compound & space group & functional & result \\
\hline
tetragonal La2Ni3RhP4 & #115 & r²SCAN & worst-axis ρ0λ 42.9 ×10⁻¹⁶ Ω m²; transport spin polarization Pt 43 % \\
TiIrAuZn & P4mm & r²SCAN & worst-axis ρ0λ 16.6 ×10⁻¹⁶ Ω m² \\
orthorhombic Ti2Al & #63 & r²SCAN & worst-axis ρ0λ 33.7 ×10⁻¹⁶ Ω m² \\
tetragonal YAu2InGa & #129 & r²SCAN & worst-axis ρ0λ 14.4 ×10⁻¹⁶ Ω m² \\